First-principles data

Q: What does evGW0 from r2SCAN give for Al1 Bi1 O4 in I41md, No. 109?
A: The least direct gap by evGW0 is 1.92 eV.

Task: estimate the evGW0 from r2SCAN result for Al4 Co2 O9 in P-3c1, No. 165.
Answer: least direct gap by evGW0 4.03 eV